Computed values

r²SCAN run on Zr4Ru3Pd in Pmmm finished: modulus of elasticity in shear = 48.7 GPa, Young modulus = 134 GPa, Poisson's ratio (μ) = 0.38, ρ = 9.13 g cm⁻³, bulk modulus of elasticity = 179 GPa, Ranganathan–Ostoja-Starzewski anisotropy index = 2.1